First-principles data

GdMo5O8 (P21/c), (011) surface by r2SCAN+U -> E_ads(CO) on a metal or metalloid ion -1.01 eV
CuNiVO4 (No. 63), (010) face, on: cation by r2SCAN+U -> E_ads(CO) on a metal or metalloid ion -0.90 eV, E_ads(H2O) on a metal or metalloid ion -0.98 eV, adsorption energy difference (CO minus H2O) at a metal or metalloid cation site 0.08 eV
Ca6Zr7Ti(BO3)14 (No. 148), (12-32) face, on: cation by DFT (r2SCAN) -> E_ads(CO) on a metal or metalloid ion -1.16 eV, adsorption energy difference (CO minus H2O) at a metal or metalloid cation site -0.14 eV
PtHf7V8W4O48 (No. 1), (010) face, on: cation by DFT (r2SCAN) -> E_ads(CO) on a metal or metalloid ion -1.94 eV
ZnNiTcO4 (C2221), (001) surface, on: cation by r2SCAN+U -> E_ads(CO) on a metal or metalloid ion -1.13 eV